First-principles data

Calculations on the LiPd(10-11)/Sr3SiO5(110) interface with r2SCAN+rVV10 (remark: this method failed a lab check: work of separation) yield a work of separation W_sep of 1.37 J/m^2.
With HSE, we obtain for a Sn-for-Bi substitution (Sn_Bi) in BiAgSCl2 (space group Cmcm) an acceptor level (−1/0) above E_v of 0.00 eV and an acceptor level (−1/0) below E_c of 1.96 eV.
With GW (G0W0 from HSE06), we obtain for monoclinic NbAlO4 (space group C2/m) (ε_[010] = -0.75%, uniaxial) a calculated band gap E_g of 6.2 eV.
Calculations on Mo2Se3S (space group P3m1) with r2SCAN + spin-orbit coupling (remark: The undoped crystal's own electrons and holes change the coefficient by 10 μV/K or more up to 10¹⁹ per cm³ at 900 K, and the second set's often at heavier doping and lower temperature too. Those values hang on the gap, and on giving electrons and holes the same relaxation time. r2SCAN usually makes a gap too narrow. HSE06 gives these bands a gap of 1.19 eV) yield an intrinsic a-axis thermopower at 600 K of -172 μV/K, an intrinsic a-axis thermopower at 900 K of -82 μV/K and a Seebeck coefficient S_c of the undoped material at 900 K of -252 μV/K.
Calculations on Zn6Au5Ag (space group Cmmm) with r²SCAN yield an ε″ (interband, 0.5 eV) of 52, an ε″ (interband, 0.75 eV) of 22, an ε″ (interband, 1 eV) of 9.4, an ε″ (interband, 1.25 eV) of 5.6, an ε″ (interband, 1.5 eV) of 4.1 and an ε″ (interband, 2 eV) of 9.8.
Calculations on ZnV7 (space group I4/mmm) with r²SCAN yield a ρ of 6.570 g/cm³, a mean nearest-neighbour distance of 2.543 Å, a unit-cell edge length a of 4.217 Å, a lattice constant c of 11.99 Å and a mean bond length between the Zn site and its 8 nearest neighbours of 2.622 Å.
With r²SCAN, we obtain for CoLi2NaH6 (space group P-3m1) an energy above hull (E_hull) of 34 meV atom⁻¹, a cohesion energy of 2.63 eV/atom and a ρ of 1.63 g/cm³.
With r²SCAN, we obtain for Zr10C9 (space group C2/c) a middle principal plasma frequency normalised by the highest of 0.83, a solar absorptance of a flat surface of 52 %, a T_vis (daylight, 200 nm thick film) of 0.00 %, a quasi-static Q_LSPR (−ε_1/ε_2) at 555 nm of 0.00, a R(555 nm) of 43 % and a reflectance contrast between polarisations at 555 nm of 1 points.